| Formula | Method | Remark | Calculated band gap including tail states [eV] |
|---|---|---|---|
| amorphous Si79La21 oxynitride with 18% N | hybrid DFT (HSE06) | a learned potential made the glass | 4.694 |
| amorphous Al39Si39La22 oxynitride with 34% N | hybrid DFT (HSE06) | a learned potential made the glass | 4.167 |
| amorphous Al47Si37Y16 oxynitride with 5% N | DFT (r2SCAN) | a learned potential made the glass | 4.060 |
| a-Si₀.₈₁La₀.₁₉O₁.₄₃₃N₀.₃₁₅ | hybrid DFT (HSE06) | a learned potential made the glass | 4.763 |
| a-Si₀.₇₉Al₀.₂₁O₁.₀₆₉N₀.₅₅₁ | hybrid DFT (HSE06) | a learned potential made the glass | 4.742 |
| amorphous 47.1La₂O₃–52.9SiO₂ (mol%) | DFT (r2SCAN) | a learned potential made the glass | 4.383 |